Simulation summary

According to r²SCAN, ZrAu intermetallic (P4/nmm, No. 129) has an interstitial electron count per f.u. of 0.08.

At the r²SCAN level, Ti8FeCu3 (P4/mmm) shows an interstitial electron count per f.u. of 0.59.

According to r²SCAN, the yttrium aluminum antimonide Y₄AlSb (F4̄3m, No. 216) has an interstitial electron count per f.u. of 0.03.

According to r²SCAN, Ba₃Sr₇In₄ intermetallic (C2/m, No. 12) has an interstitial electron count per f.u. of 0.33.

According to r²SCAN, the calcium platinum silicide Ca₃Pt₆Si₂ (Im3̄m, No. 229) has an interstitial electron count per f.u. of 0.22.

At the r²SCAN level, Na4Al3Si3O12 (P-43n) shows an interstitial electron count per f.u. of 0.60.

At the r²SCAN level, La₁₃Sc₃ intermetallic (Amm2, No. 38) shows an interstitial electron count per f.u. of 0.04.

At the r²SCAN level, the zirconium nitride Zr₂N (P3̄m1, No. 164) shows an interstitial electron count per f.u. of 0.19.

At the r²SCAN level, the zirconium titanium nitride ZrTi₄N₂ (R3̄m, No. 166) shows an interstitial electron count per f.u. of 0.02.

According to r²SCAN+rVV10, Cs8Au3Cl4 (C2/m) has an interstitial electron count per f.u. of 0.31.

According to r²SCAN, the strontium magnesium iridium boride SrMg₂Ir₂B (P4/mmm, No. 123) has an interstitial electron count per f.u. of 0.76.

According to r²SCAN, Y5Si3 (P63/mcm) has an interstitial electron count per f.u. of 0.40.

According to r²SCAN, the lanthanum germanide La₇Ge₃ (P6₃mc, No. 186) has an interstitial electron count per f.u. of 0.08.

At the r²SCAN level, the scandium gallium antimonide Sc₅Ga₂Sb (I4/mcm, No. 140) shows an interstitial electron count per f.u. of 0.24.

At the r²SCAN level, Y₈Sc intermetallic (I4/mmm, No. 139) shows an interstitial electron count per f.u. of 0.25.

According to r²SCAN, Y₄NS₂ (R3̄m, No. 166) has an interstitial electron count per f.u. of 0.43.